Compound, Space group, Theory, Remark, Result
Co2Ga2Sr, "P4/nmm, #129", HSE06, doubtful: it includes the strain energy of another functional's geometry, enthalpy of formation 0.13 eV atom⁻¹
IrNi3Si4Zr2, "P-4m2, #115", PET-OMat-S (machine-learned potential), without LO-TO splitting, maximum zone-center phonon frequency (no LO-TO splitting) 468 cm^-1